Computed values

Formula  Space group  Method  Result
In4NSb3  I222, No. 23  PET-OMat-S (machine-learned potential)  cell volume 400.4 Å³; number of atoms in the cell 16
BiSm3Rb4S8  R-3m, No. 166  r²SCAN+rVV10  volume of the unit cell (hexagonal axes) 1354 Å³; number of formula units Z 3; volume per atom 28.21 Å³
TaNbCo6  Fm-3m  revTPSS  unit cell volume 372.9 Å³; number of formula units Z 4; volume per atom 11.65 Å³
TiGeO4  Cmmm, No. 65  PBEsol  unit cell volume 119.7 Å³; number of formula units Z 2; volume per atom 9.971 Å³
Pt5Cr  P4/mmm, No. 123  PBEsol  cell volume V 86.35 Å³; number of atoms in the cell 6
Zn2Mg2S3Te  R3m, No. 160  r2SCAN  volume of the conventional unit cell (hexagonal axes) 561.8 Å³; number of formula units Z 3
RhAg2RbF6  R-3, No. 148  PBEsol  unit cell volume (hexagonal axes, Z = 3) 492.1 Å³; volume per atom 16.40 Å³
Y4P3Se  Pm-3m, No. 221  r2SCAN  unit-cell volume (Z = 1) 184.6 Å³
TiHfSr2O6  I4/m, No. 87  MACE-MPA-0 (machine-learned potential)  volume of the conventional unit cell 261.7 Å³; number of formula units Z 2
NbNi3  Pm-3n  PET-OMat-S (machine-learned potential)  unit cell volume (8 atoms) 101.0 Å³
ZrTeS4  P2/m, No. 10  vdW-DF-cx  cell volume V (Z = 1) 138.5 Å³; volume per atom 23.08 Å³
Pt6La2P  C2/m, No. 12  r2SCAN  conventional cell volume (Z = 2) 336.1 Å³